Calculated properties

formula; case; method; remark; conductivity mass at 300 K (a) [m_e]; conductivity mass at 300 K (c) [m_e]
β-GaSe; CB electrons; PBEsol on HSE06 bands; "Along at least one direction, the mobility isn't converged; The power factor isn't converged with the carriers' mesh of wavevectors"; 0.28; 0.41